Computed values

Compound; Space group; Functional; Remark; Net moment [μB/formula unit]
KSc₅Se₈; C2/m, monoclinic; r2SCAN+rVV10; -; 0.00
LiCuZnSiS₄; I4̄, tetragonal; r²SCAN; -; 0.00
HfNb2Mo; Fm-3m; r²SCAN; -; 0.00
Cr₃SbO₇; R3m, rhombohedral; r²SCAN; another spin order may be lower; 9.00
Fe8Ni; C2/m; r²SCAN; -; 22.26
CeSbTe; P4/nmm, tetragonal; PBEsol+SOC; -; 0.49
Al2Te2S; Cc; r2SCAN+rVV10; -; 0.00
MnCl₂; P4₂/mnm, tetragonal; r2SCAN+U; -; 0.00
KGaGe2Se6; P1; r2SCAN+rVV10; -; 0.00
Fe₂Ga₂S₅; P3̄m1, trigonal; rVV10; not the ground state; 7.21
RuNi₂Pt₂Pd; P4/mmm, tetragonal; PBEsol+SOC; another spin order may be lower; 1.32
YCuSe₂; P3m1, trigonal; r2SCAN+rVV10; -; 0.00